Crystal; Symmetry; Case; Method; Remark; Result
Sn4Pt3RhBa2; P-4m2; -; r²SCAN; -; resistivity times mean free path along worst axis 48.9 ×10⁻¹⁶ Ω m²
La3Ir4Ge4; Immm; -; r²SCAN; -; "absorption of a small sphere in water (400 to 700 nm) 15 μm²/μm³; absorption of a small sphere in water (700 to 1350 nm) 5.6 μm²/μm³"
Bi2KSbO6; R3; -; r²SCAN; -; "electrons per atom (filled shells, K 3p) 5.9; band centre from the valence band top (filled shells, K 3p) -12.05 eV; electrons per atom (filled shells, Bi 6s) 1.8; band centre from the valence band top (filled shells, Bi 6s) -8.54 eV; electrons per atom (filled shells, Bi 6p) 1.3; band centre from the valence band top (filled shells, Bi 6p) -3.76 eV"
WRbCs2F6; Fm-3m; -; r2SCAN+U; -; magnetisation 0.17 T
rhombohedral GaF3; -; substitutional tin impurity at the gallium site (Sn_Ga); r2SCAN with HSE06 band edges; -; emission width at 300 K (hole capture at charge 0) 0.89 eV
film of MnAs(10-11) [P63/mmc] on HfS2(0001) [P-3m1]; -; -; r2SCAN+rVV10; this method failed a lab check: work of separation; work of separation 1.03 J/m²
Sc2Ni2Zn3; C2/m; -; r²SCAN; -; "states at the Fermi level per eV per atom of its element (Sc 3d) 0.84; states at the Fermi level per eV per atom of its element (Ni 3d) 0.37; states at the Fermi level per eV per atom of its element (Zn 3d) 0.010"
Ni2Zr3Si3; Cmcm; -; r²SCAN; -; mean interband ε2 from 800 to 2500 nm 28
CuFe3Zr2; P63/mmc; -; r²SCAN; -; "electrons per atom (filled shells, Zr 4d) 3.3; band centre from the Fermi level (filled shells, Zr 4d) -2.04 eV; electrons per atom (filled shells, Fe 3d) 6.8; band centre from the Fermi level (filled shells, Fe 3d) -2.32 eV; electrons per atom (filled shells, Cu 3d) 9.6; band centre from the Fermi level (filled shells, Cu 3d) -3.46 eV"
BiTiZr2; I4/mcm; double counting: fixed, bands: pbesol, kelvin: 600; PBEsol+DMFT at 600 K with a fixed double counting, paramagnetic; -; "paramagnet's gap by DMFT 0.0 eV; mass enhancement by DMFT 1.11; electronic heat capacity coefficient γ by DMFT, per formula unit 11.7 mJ/(mol K²); paramagnet's largest lasting local moment along one axis by DMFT 0.39 μB; largest instantaneous local moment along one axis by DMFT 1.72 μB"
Zn3Pd12Ta; P4/mmm; -; r²SCAN; -; "unscreened plasma energy of free electrons 3.76 eV; least unscreened plasma energy over polarisations 2.78 eV; plasmonic quality −ε1/ε2 at 633 nm 0.26; sunlight absorbed by an opaque piece 36 %; daylight through a 10 nm film 17 %; width of hyperbolic range 0.00 eV"
Sc5SiTe4; I4/m; -; r²SCAN; -; volume 24.7 Å³ per atom
ZnPd8V2; C2/m; -; r²SCAN; -; "mean Bader charge (V) 1.22 e; mean Bader charge (Pd) -0.37 e; mean Bader charge (Zn) 0.53 e"
Cs3NaPb4; Cmcm; at 300 K; r²SCAN; -; "lattice thermal conductivity 0.18 W/(m K); isotopically pure lattice thermal conductivity 0.18 W/(m K); lattice thermal conductivity in 100 nm grains 0.16 W/(m K); lattice thermal diffusivity 0.20 mm²/s; isochoric heat capacity 0.90 MJ/(m³ K); heat capacity weighted anharmonic linewidth percent of frequency 5.5"
NiCrSrAs2; I-4m2; -; r²SCAN; -; "interband ε2 (0.5 eV) 20; interband ε2 (0.75 eV) 10; interband ε2 (1 eV) 11; interband ε2 (1.25 eV) 12; interband ε2 (1.5 eV) 11; interband ε2 (2 eV) 11"
GaKSe3; P1; -; r2SCAN+rVV10; -; volume 29.0 Å³ per atom
Ra2SrPuO6; P21/c; -; r2SCAN+U; -; "energy above hull 0.0 meV/atom; density 8.23 g/cm³"
NiMnYC2; I-4m2; -; r²SCAN; -; volume 11.3 Å³ per atom
SnZn12Mg16; Cm; -; r²SCAN; -; "states at the Fermi level per eV per atom of its element (Zn 3d) 0.006; states at the Fermi level per eV per atom of its element (Sn 5s) 0.043; states at the Fermi level per eV per atom of its element (Sn 5p) 0.41"
AlPd2TiSr; I-4m2; -; MACE-MPA-0 (machine-learned potential); -; lowest optical phonon at the zone centre (negative if imaginary) 98.48 cm⁻¹
SrAgCrF6; P21/c; -; r2SCAN+U; -; "nearest neighbours (Cr–F) 1.89 Å; nearest neighbours (Ag–F) 2.26 Å; nearest neighbours (Sr–F) 2.47 Å"
SnRuY4; C2/c; -; r²SCAN; -; formation energy -0.51 eV per atom
Sb2Se2Te; R-3m; -; rVV10; -; lowest optical phonon at the zone centre (negative if imaginary) 43.13 cm⁻¹
Al2Co6Y3; Im-3m; -; r²SCAN; -; "field gradient Vzz (Al) 1.95 ×10²¹ V/m²; field gradient's asymmetry (Al) 0.00; quadrupole coupling size (Al) 6.90 MHz; highest NQR line (Al) 2.07 MHz"
WZnSi2; I-4m2; -; GGA-PBEsol; -; lowest optical phonon at the zone centre (negative if imaginary) 123.6 cm⁻¹
NdLaRb2S4; P2/m; -; r2SCAN+rVV10; -; distance to the next valence band 0.00 eV
KTaO3/SrZr0.75Ge0.25O3 on SrSnO3(001); -; -; a dielectric-dependent hybrid + spin-orbit coupling; this method failed a lab check: barrier for electrons; electron barrier from the first layer into the second 2.13 eV
CdZn5S6; R3; +4.5% uniaxial strain along [11-20]; PET-OMat-S+D3(BJ) (machine-learned potential); -; volume 20.7 Å³ per atom
CePuVN4; P-1; -; r²SCAN; -; "sizes of spin moments (with spin-orbit coupling, Ce) 0.29 μB; sizes of spin moments (with spin-orbit coupling, V) 0.14 μB; net spin moment (with spin-orbit coupling) 4.62 μB per formula unit"
AlRhCoMn; F-43m; -; r²SCAN; -; "log moment slope with log volume 0.74; hydrostatic bulk modulus 167 GPa"
SnPt2Y; P63/mmc; +3% uniaxial strain along [1-100]; r²SCAN; -; volume 20.4 Å³ per atom
InCu2Er; Fm-3m; -; anisotropic Eliashberg theory in r2SCAN; -; superconducting temperature by anisotropic Eliashberg theory in r2SCAN, with any correction for spin-orbit coupling 0.0 K